First-principles data

[r2SCAN+rVV10] Sr₂ZnZrSe₅ [No. 36]: effective mass of electrons along the crystallographic a axis = 0.21 m0, electron effective mass along the c axis = 1.1 m0, electron effective mass me* along the b direction = 12 m0